{"formula": "GeNb2Te2Se2", "sg": "P21/c", "xc": "DFT-HSE06", "calculated band gap [eV]": 0.18}
{"formula": "RbAsClF3", "sg": "P-1", "xc": "DFT-HSE06", "calculated band gap [eV]": 5.83}
{"formula": "cubic InNaGe", "sg": "F-43m", "xc": "DFT-HSE06", "calculated band gap [eV]": 0.00}
{"formula": "hexagonal BaAsN", "sg": "P-6m2", "xc": "DFT-HSE06", "calculated band gap [eV]": 0.41}
{"formula": "rhombohedral ScSbB2O6", "sg": "R-3", "xc": "G0W0 with spin-orbit coupling", "calculated band gap [eV]": 5.08}
{"formula": "tetragonal In2K3I5", "sg": "I4/mmm", "xc": "DFT (LDA)", "calculated band gap [eV]": 1.73}
{"formula": "Sc3YSe3S3", "sg": "R3", "xc": "DFT-HSE06", "calculated band gap [eV]": 2.45}
{"formula": "Cs2Ga2Sb2O7", "sg": "P-3m1", "xc": "DFT-r2SCAN", "calculated band gap [eV]": 3.92}